Computed values

[HSE06+SOC] Sr2ZnAsP (Cmc21, #36): undoped thermopower at 900 K with ∇T along a = -304 μV/K, intrinsic b-axis thermopower at 900 K = 121 μV/K, Seebeck tensor component Scc at 900 K without doping = -519 μV/K
[r2SCAN+SOC] ordered Hg0.5Zn0.5S (P-4m2, #115) (remark: The undoped crystal's own electrons and holes change the coefficient by 10 μV/K or more up to 10¹⁸ per cm³ at 900 K, and the second set's often at heavier doping and lower temperature too. Those values hang on the gap, and on giving electrons and holes the same relaxation time. r2SCAN usually makes a gap too narrow. HSE06 gives these bands a gap of 1.54 eV): undoped thermopower at 600 K with ∇T along a = -526 μV/K, undoped thermopower at 900 K with ∇T along a = -345 μV/K, Seebeck tensor component Scc at 600 K without doping = -508 μV/K, Seebeck tensor component Scc at 900 K without doping = -330 μV/K
[HSE06] rocksalt dysprosium monophosphide: intrinsic Seebeck coefficient at room temperature = -6 μV/K, intrinsic Seebeck coefficient at 600 K = -10 μV/K, intrinsic Seebeck coefficient at 900 K = -13 μV/K
[HSE06+SOC] Y3AlC3 (Pmma): intrinsic b-axis thermopower at room temperature = -6 μV/K, intrinsic b-axis thermopower at 600 K = -7 μV/K, intrinsic b-axis thermopower at 900 K = -5 μV/K
[HSE06+SOC] InP5 (Pmc21, #26): intrinsic Seebeck coefficient at 600 K = -79 μV/K, intrinsic Seebeck coefficient at 900 K = -13 μV/K
[r2SCAN+SOC] SiSe (Cmc21) (remark: The undoped crystal's own electrons and holes change the coefficient by 10 μV/K or more up to 10¹⁸ per cm³ at 600 K and up to 10¹⁹ at 900 K, and the second set's often at heavier doping and lower temperature too. Those values, of which some even have their sign reversed, hang on the gap, and on giving electrons and holes the same relaxation time. r2SCAN usually makes a gap too narrow. HSE06 gives these bands a gap of 1.01 eV): undoped thermopower at room temperature with ∇T along a = -844 μV/K, undoped thermopower at 600 K with ∇T along a = -458 μV/K, undoped thermopower at 900 K with ∇T along a = -316 μV/K, intrinsic b-axis thermopower at room temperature = 528 μV/K, intrinsic b-axis thermopower at 600 K = 417 μV/K, intrinsic b-axis thermopower at 900 K = 336 μV/K
[HSE06+SOC] Ta3Ga2 (P4/mbm, #127): intrinsic Seebeck coefficient at room temperature = 8 μV/K, intrinsic Seebeck coefficient at 600 K = 15 μV/K, intrinsic Seebeck coefficient at 900 K = 21 μV/K
[HSE06+SOC] BaMgSi (Pnma, #62): undoped thermopower at room temperature with ∇T along a = 244 μV/K, undoped thermopower at 600 K with ∇T along a = 144 μV/K, undoped thermopower at 900 K with ∇T along a = 98 μV/K, intrinsic b-axis thermopower at 600 K = -78 μV/K, intrinsic b-axis thermopower at 900 K = -76 μV/K